DFT results

formula	space group	system	theory	phonon cutoff energy [meV]
La2Rh3Si5	Ibam	-	DFT-r2SCAN	46
chalcopyrite AlCuSe2	I-42d, no. 122	CB electrons	PBEsol on HSE06 bands	48